Calculated properties

Compound & Space group & Case & Method & Remark & Result \\
\hline
La$_4$PNSe$_2$ & P2/m & - & HSE06 & - & theoretical band-gap energy 0.0 eV \\
Zn$_2$PtHf$_3$ & P$\bar{3}$m1 & - & PET-OMat-S (machine-learned potential) & - & lowest optical phonon frequency at Γ (imaginary shown as negative) 32.96 cm-1 \\
CuIrY$_2$C & P4/mmm & - & r²SCAN & - & electric field gradient V$_{zz}$ at C -3.51 ×10²¹ V/m²; EFG asymmetry parameter η at the C site 0.00 \\
Bi$_3$Pd$_{12}$Ca & P4/mmm & - & r²SCAN & - & nearest-neighbour Pd–Bi distance 2.81 Å; closest Pd–Pd contact distance 2.84 Å; nearest-neighbour Ca–Pd distance 2.90 Å \\
monoclinic C4 Mo1 Ti4 W1 & Pm, No. 6 & - & TM & - & mean density of states in a window of roughly ±0.4 eV centred on E$_F$ 0.389 states/eV per atom \\
SnCaSr$_2$Se$_4$ & P2/m & - & r2SCAN+rVV10 & - & electric field gradient V$_{zz}$ at Ca 0.21 ×10²¹ V/m²; EFG asymmetry parameter η at the Ca site 0.17; magnitude of the Ca quadrupole coupling constant 0.203 MHz; highest Ca NQR frequency 0.043 MHz; electric field gradient V$_{zz}$ at Sn 0.32 ×10²¹ V/m²; EFG asymmetry parameter η at the Sn site 0.44 \\
AgPtBa$_6$ & P$\bar{3}$1c & - & r²SCAN & - & shear modulus μ 6.4 GPa; elastic modulus 16.5 GPa; Poisson's ratio 0.28; D$_{calc}$ 4.40 g/cm³; modulus of hydrostatic compression 12.7 GPa; elastic anisotropy index Aᵁ 0.54 \\
Hg$_2$AuIrRh$_2$Y$_2$ & Pmmm & - & r2SCAN+rVV10 & - & E$_{hull}$ (compound itself excluded from the hull) 70 meV/atom; N(E$_F$) 0.20 per eV per atom \\
WC-type ZrS & - & under biaxial strain of +1% in the (10$\bar{1}$0) plane & HISS & - & strain energy 3.332 meV/atom; average in-plane stress (σ$_{xx}$ + σ$_{yy}$)/2 (tensile > 0) 3.053 GPa \\
Ni$_3$Si & Fm$\bar{3}$m & - & LDA & - & mean density of states in a window of roughly ±0.2 eV centred on E$_F$ 0.653 states/eV per atom; Fermi-surface average of v$_F$ 4.607 10⁵ m/s \\
Ge$_2$SeS & R3m & - & HSE06 + spin-orbit coupling & - & undoped thermopower S at 600 K with relaxation time inversely proportional to the DOS 175 μV/K; undoped thermopower S at 900 K with relaxation time inversely proportional to the DOS 148 μV/K \\
AlYBa$_2$Se$_5$ & P$\bar{1}$ & vacant Ba site, Wyck. 2i, x/a = 0.13, y/b = 0.48, z/c = 0.29 & r2SCAN+rVV10 with HSE06 band edges & further charges may be stable & (+3/+2) charge transition level above the VBM 0.10 eV; (+3/+2) charge transition level below the CBM 2.44 eV; (+2/-1) charge transition level above the VBM 0.34 eV; (+2/-1) charge transition level below the CBM 2.19 eV; (-1/-2) charge transition level above the VBM 0.84 eV; (-1/-2) charge transition level below the CBM 1.70 eV \\
Cs2Sn2SeS2 & C2/m & - & r2SCAN+rVV10 & - & energy above the ground-state hull 59 meV/atom; cohesive energy (E$_{coh}$) 3.41 eV atom⁻¹; D$_{calc}$ 4.65 g/cm³; DFT+SOC formation energy -0.930 eV atom⁻¹ \\
C$_{14}$H$_{18}$O$_8$ & P2$_1$ & - & r2SCAN+rVV10 shifted to the HSE06 gap & - & threshold energy for direct absorption of 1 per micrometer 6.33 eV; theoretical onset energy in excess of the band gap E$_g$ 0.00 eV; threshold energy for direct absorption of 10 per micrometer 6.33 eV; direct-transition absorption coefficient α(589 nm) 0.00 per μm; maximum theoretical PV efficiency for a 0.5-micrometer-thick absorber (direct absorption only) 0.0 % \\
Co$_2$FeLa & R$\bar{3}$m & - & HSE06 & - & mean density of states in a window of roughly ±0.2 eV centred on E$_F$ 0.522 states/eV per atom; spin polarization near E$_F$ -18.59 %; maximum atom-resolved spin moment 3.151 Bohr magnetons \\
Nb$_7$C$_3$ & P6$_3$ & - & r²SCAN & - & E$_{form}$ -0.5 eV atom⁻¹ \\
BiPt$_4$Sr & F$\bar{4}$3m & - & r²SCAN & - & reflectivity at 450 nm 54 %; reflectivity at 550 nm 50 %; reflectivity at 633 nm 59 %; reflectivity at 650 nm 60 % \\
AlAgSc$_2$ & P4/mmm & - & r²SCAN & - & real part of the relative permittivity at 633 nm -6.9; ε$_2$ at 633 nm 19 \\
Gd$_2$Si$_2$O$_7$ & P4$_1$2$_1$2 & - & r²SCAN & - & electric field gradient V$_{zz}$ at Gd -17.8 ×10²¹ V/m²; EFG asymmetry parameter η at the Gd site 0.80; magnitude of the Gd quadrupole coupling constant 547 MHz; highest Gd NQR frequency 301 MHz; electric field gradient V$_{zz}$ at Si -3.03 ×10²¹ V/m²; EFG asymmetry parameter η at the Si site 0.79 \\
In$_2$Zn$_2$Sr$_3$ & C2/m & - & r²SCAN & - & E$_{form}$ -0.4 eV atom⁻¹ \\
Ta2VSiC4 & P3m1 & - & PBEsol & - & lowest optical phonon frequency at Γ (imaginary shown as negative) 65.90 cm-1 \\
TlCs$_2$TeSe & P2$_1$/m & - & r2SCAN+rVV10 & - & electric field gradient V$_{zz}$ at Tl -29.5 ×10²¹ V/m²; EFG asymmetry parameter η at the Tl site 0.60; electric field gradient V$_{zz}$ at Te 42.8 ×10²¹ V/m²; EFG asymmetry parameter η at the Te site 0.59; electric field gradient V$_{zz}$ at Se 26.1 ×10²¹ V/m²; EFG asymmetry parameter η at the Se site 0.11 \\
double perovskite TaGaCa$_2$O$_6$ & - & - & r²SCAN & - & vibrational contribution to the free energy at 50 K 64 meV/atom; vibrational contribution to the free energy at 100 K 63 meV/atom; vibrational contribution to the free energy at 200 K 54 meV/atom; vibrational contribution to the free energy at 298 K 38 meV/atom; vibrational contribution to the free energy at 600 K -48 meV/atom; vibrational contribution to the free energy at 1000 K -219 meV/atom \\
MnPd2Au9 & P4/mmm & - & r²SCAN & - & E$_{form}$ -0.1 eV atom⁻¹ \\